First-principles data

Sr<sub>3</sub>LaMn<sub>4</sub>O<sub>12</sub> (strontium lanthanum manganese oxide) [P-42m, #111] was studied in r²SCAN+U, where its net spin moment equals 0.65 μB/atom. Li on C's site in C [Fd-3m] (in the growth that favours it most) was studied in r²SCAN with HSE06 band edges, where its formation energy (charge 0, Fermi level at VBM) equals 8.44 eV, its formation energy (charge -1, Fermi level at VBM) equals 10.88 eV, its formation energy (charge -2, Fermi level at VBM) equals 14.33 eV and its formation energy (charge -3, Fermi level at VBM) equals 18.80 eV. Within r²SCAN+U+rVV10 shifted to the HSE06 gap, BiCrO<sub>4</sub> (bismuth chromium oxide) [P2<sub>1</sub>/c, #14] is found to have a computed absorption onset relative to the band gap of 0.11 eV, a direct absorption edge (α = 10 μm⁻¹) of 2.60 eV, a 589 nm absorption coefficient due to k-conserving transitions of 0.18 per μm and a photovoltaic efficiency limit of a 0.5 μm film from direct optical transitions of 17.9 %. YbNi<sub>4</sub>P<sub>2</sub> (ytterbium nickel phosphide) [P4<sub>2</sub>/mnm, #136] was studied in r²SCAN, where its spectral width of the hyperbolic regime equals 0.00 eV and its average imaginary part of the interband relative permittivity (800–2500 nm) equals 42. Within PBE0, a S<sub>N</sub>-N<sub>i</sub> pair in AlN (aluminum nitride) (remark: S_N–N_i(+4) has rearranged away from the named sites; S_N–N_i(+4) may not be converged; the host may rearrange around S_N–N_i(+2)) is found to have a (4+/2+) charge transition level above the VBM of 1.04 eV. Holes in Li2Ti3O7 [P21/m] was studied in r²SCAN + SOC (remark: The holes are so heavy that they may hop rather than move in bands, which the calculation assumes), where its highest power factor normalised by the relaxation time at 300 K equals 11 ×10¹⁰ W/(m K² s), its highest power factor normalised by the relaxation time at 600 K equals 12 ×10¹⁰ W/(m K² s) and its highest power factor normalised by the relaxation time at 900 K equals 13 ×10¹⁰ W/(m K² s). Within HSE06, a v<sub>As</sub>-H<sub>i</sub> pair in GaAs (gallium arsenide) (remark: v_As–H_i(-2) can rearrange into a lower defect; v_As–H_i can rearrange into a lower defect; shallow levels aren't counted) is found to have a min. stable charge state of -2 e. Within r²SCAN, Cu6GeO8 [Fm-3m] (at 6 GPa) is found to have a mean atomic volume of 11.8 A^3/atom.